Calculated properties

Formula, Symmetry, Case, Functional, Remark, Result
La2Rh4Ge3P, P-4m2, -, DFT (r2SCAN), -, density of states at the Fermi energy 0.45 per eV per atom
ordered Sc0.6Al0.4N, I-4m2, -, hybrid DFT (HSE06), -, formation energy per atom -1.61 eV atom⁻¹
(1-11)-oriented MoNdBa2O6 surface, P-1, terminated by O over O and O, r2SCAN+U, 4f levels left out, tensile surface stress τ averaged over in-plane directions 0.4 N/m
YMoN3, Ama2, -, DFT (r2SCAN), -, "effective hole mass parallel to a 0.39 m₀; hole effective mass along b 4.7 m₀; c-axis hole mass mh,c 8.9 m₀"
NbW2S3Te3, Cm, -, HSE06+D3(BJ), doubtful: it includes the strain energy of another functional's geometry, formation energy per atom -0.63 eV atom⁻¹
Au2AgCa, Cmcm, -, DFT (r2SCAN), -, interband part of Im ε(ω) at a photon energy of 3 eV 2.9; interband part of Im ε(ω) at a photon energy of 5 eV 5.3
hafnon (HfSiO4), -, Y–N defect pair (Y_Hf–N_O), hybrid DFT (HSE06), N_O–Y_Hf(+4) may not be converged; the host may rearrange around N_O–Y_Hf(+4), metastable E(+4/+3) - E_VBM 1.38 eV; metastable E_CBM - E(+4/+3) 5.86 eV
Ca4Mn4O11, P21, -, r2SCAN+U, -, Mn–O nearest-neighbor distance 1.85 Å; Ca–O nearest-neighbor distance 2.30 Å
GaICl6, P21, -, hybrid DFT (HSE06), -, theoretical direct band gap 3.48 eV; theoretical electronic band gap Eg with SOC included 3.33 eV; theoretical lowest direct energy gap with spin–orbit effects 3.37 eV
TaMnRuGa, F-43m, -, DFT (r2SCAN), -, cell volume per atom 14.6 Å3/atom
BiAg2LaS4, P2/m, conduction-band electrons, r2SCAN+SOC, "The undoped crystal's own electrons and holes change the coefficient by 10 μV/K or more up to 10¹⁹ per cm³ at 900 K, and the second set's often at heavier doping and lower temperature too. Those values hang on the gap, and on giving electrons and holes the same relaxation time. r2SCAN usually makes a gap too narrow. HSE06 gives these bands a gap of 1.05 eV", thermopower S with 1e+18 carriers/cm³ at room temperature -447 μV K⁻¹; thermopower S with 1e+19 carriers/cm³ at room temperature -257 μV K⁻¹; thermopower S with 1e+20 carriers/cm³ at room temperature -109 μV K⁻¹; thermopower S with 1e+21 carriers/cm³ at room temperature -26 μV K⁻¹
ordered Sn0.875Ge0.125O2, Immm, T = 300 K, DFT (r2SCAN), -, 50% quantile of the κL-weighted phonon frequency distribution 87 cm-1; 90% quantile of the κL-weighted phonon frequency distribution 196 cm-1
W2AlRbO8, P-3m1, -, DFT (r2SCAN), -, DOS effective mass md* of the conduction band 12 m₀; effective density of states for electrons at room temperature 1e+21 cm^-3; energy difference between the first and second conduction bands 0.00 eV; hole effective mass mh* 3.0 m₀; hole DOS effective mass 9.1 m₀; hole effective density of states (Nv) at room temperature 6.9e+20 cm^-3
BiGdI6, C2, -, r2SCAN+rVV10, -, "monolayer ionization potential 6.81 eV; monolayer electron affinity χ 4.11 eV; net magnetic moment of the monolayer 7 μB per formula unit; single-layer thickness (outermost atoms, center to center) 3.56 Å; layer strain upon isolation from the bulk 0.3 %; centre-to-centre layer separation in the crystal 6.99 Å"
W2NiLi2O8, P-1, T = 600 K, r2SCAN+U, -, median free path ℓ of the phonons that carry heat 12 nm; median velocity of the phonons responsible for heat conduction 2.8 km s⁻¹; τ_median of heat-conducting phonons 3.8 ps
ZnCuSc3, Cmcm, -, DFT (r2SCAN), -, K0 77 GPa
GaN, -, In–F defect pair (In_Ga–F_N), DFT (r2SCAN), -, metastable E(+2/+1) - E_VBM 1.93 eV; metastable E(+1/0) - E_VBM 1.61 eV
AgAu5, Cmmm, -0.5% uniaxial strain parallel to [010], DFT (r2SCAN), without LO-TO splitting, highest Γ-point phonon frequency 146 cm-1
iridium(111) on a tetragonal zirconia-type zirconia(101) substrate, -, -, r2SCAN+rVV10, -, film–substrate separation 2.06 Å
C4H6FKN2O6S, P-1, hole carriers, HSE06+SOC, "The holes are so heavy that they may hop rather than move in bands, which the calculation assumes", thermopower S with 1e+18 carriers/cm³ at 900 K 771 μV K⁻¹; thermopower S with 1e+19 carriers/cm³ at 900 K 572 μV K⁻¹; thermopower S with 1e+20 carriers/cm³ at 900 K 373 μV K⁻¹; thermopower S with 1e+21 carriers/cm³ at 900 K 168 μV K⁻¹
Heusler InNi2Sc, -, -, DFT-PBEsol, -, minimum optical phonon frequency ω_min at the Γ point (imaginary modes negative) 124.9 cm-1
Na8CsB21O36, I-4, "vacant O site, at (0.1, 0.79, 0.96), Wyckoff 8g, synthesis conditions most conducive to this defect", r2SCAN with HSE06 band edges, further charges may be stable, charge-state +2 formation energy (EF at the VB maximum) -6.00 eV; charge-state +1 formation energy (EF at the VB maximum) -1.66 eV; charge-state 0 formation energy (EF at the VB maximum) 1.68 eV
BaSb, P-6m2, T = 300 K, r2SCAN+rVV10, -, 50% thermal conductivity accumulation frequency at 100 nm grain size 48 cm-1; 90% thermal conductivity accumulation frequency at 100 nm grain size 90 cm-1
LiAg2SbS4, I-42m, -, HSEsol, -, electron band mass 0.26 m₀